Computed values

DFT-PBEsol predicts that Hf$_2$PtNiSn$_2$ (No. 160) has a volume of the unit cell (hexagonal axes, 18 atoms) of 353.6 Å³ and a volume per atom of 19.64 Å³.
DFT-PBEsol gives Rh$_3$Ag$_3$Sb$_2$ (No. 99) a cell volume (Z = 1) of 133.3 Å³.
mBEEF gives Cs2AgCuTe2 (#187) a volume of the conventional unit cell of 219.7 Å³, a number of formula units Z of 1 and a volume per atom of 36.61 Å³.
PET-OMat-S (machine-learned potential) predicts that Cs$_4$Ti$_2$S$_5$ (No. 8) has a volume of the conventional unit cell of 941.8 Å³, a number of atoms in the cell of 22 and a volume per atom of 42.81 Å³.
rev-vdW-DF2 gives CdSnS$_2$ (No. 187) a unit cell volume (Z = 2) of 243.6 Å³.
DFT (r2SCAN) gives BeZnPb$_2$As$_4$ (No. 42) a cell volume V (Z = 4) of 802.2 Å³.
DFT-PBE predicts that CsBiSe2 (C2/c) has a unit-cell volume of 709.4 Å³, a number of formula units Z of 4 and a volume per atom of 44.34 Å³.
DFT (r2SCAN) gives ScPd$_4$Au$_3$ (No. 139) a conventional cell volume (Z = 2) of 260.3 Å³ and a volume per atom of 16.27 Å³.
hybrid DFT (HSE06) gives Mg$_2$GeSiN$_4$ (No. 7) a cell volume V of 178.1 Å³ and a number of atoms in the cell of 16.
WC gives Cs2PdI6 (#139) a unit cell volume (18 atoms) of 704.5 Å³.
MACE-MPA-0 (machine-learned potential) predicts that Pt$_5$NiSi$_3$ (No. 38) has a cell volume (Z = 2) of 259.4 Å³.
DFT-PBEsol gives ThFe$_2$CSi (No. 63) a volume of the unit cell of 273.6 Å³ and a number of atoms in the cell of 20.
SevenNet-l3i5 (machine-learned potential) predicts that LuCuO$_3$ (No. 167) has a volume of the unit cell (hexagonal axes) of 316.4 Å³ and a number of atoms in the cell of 30.
hybrid DFT (HSE06) gives N-Nb$_2$O$_5$ a cell volume (112 atoms) of 1567 Å³.
SCAN predicts that Sr2SH2 (I4/mmm) has a unit cell volume (Z = 2) of 189.0 Å³.
r2SCAN+rVV10 predicts that LiNiSb (No. 216) has a conventional cell volume (Z = 4) of 199.6 Å³.